Simulation summary

compound	space group	method	result
C13H16O3Si	Cc	r2SCAN+rVV10	unit cell volume (132 atoms) 1217 Å³
ZnMgGe2As4	Pc	PET-OMat-S (machine-learned potential)	unit-cell volume 393.7 Å³; number of formula units Z 2
ε-tantalum mononitride	P-62m	r2SCAN	conventional cell volume 68.15 Å³; number of formula units Z 3; volume per atom 11.36 Å³
MgPt4Ag intermetallic	Cmmm	r2SCAN	volume of the conventional unit cell 187.0 Å³; number of formula units Z 2; volume per atom 15.58 Å³
α-strontium orthophosphate	-	r2SCANh	unit-cell volume (hexagonal axes, 39 atoms) 495.7 Å³; volume per atom 12.71 Å³
rock-salt zirconium mononitride	Fm-3m	r2SCAN	unit cell volume 96.59 Å³; number of atoms in the cell 8
V5Zn intermetallic	Cmmm	HSE03	unit cell volume (Z = 2) 159.3 Å³; volume per atom 13.27 Å³
BaRu2Sb2 (barium ruthenium antimonide)	Fmmm	r2SCAN	cell volume 492.4 Å³; number of atoms in the cell 20; volume per atom 24.62 Å³
alpha-bismuth triselenide	-	r2SCAN+rVV10	unit cell volume (hexagonal axes) 435.9 Å³; number of atoms in the cell 15; volume per atom 29.06 Å³
CaSnIrO6 (calcium tin iridium oxide)	P-31c	r2SCAN	unit cell volume 239.2 Å³; number of atoms in the cell 18
AlInNa2SeS3	P1	PET-OMAD-S (machine-learned potential)	unit cell volume (8 atoms) 200.0 Å³
Sc3C2 (scandium carbide)	P-3m1	PBEsol	volume of the unit cell 80.37 Å³; number of atoms in the cell 5
cubic magnesium fluorozirconate	-	r2SCAN	cell volume 505.3 Å³; number of formula units Z 4
MgLiSiPN4	I-4	r2SCAN+rVV10	unit cell volume (16 atoms) 157.4 Å³
LiBS2	Pna21	PBE	cell volume V 241.1 Å³; number of atoms in the cell 16
LuBiO4 (lutetium bismuth oxide)	C2/c	r2SCAN	conventional cell volume (Z = 4) 305.2 Å³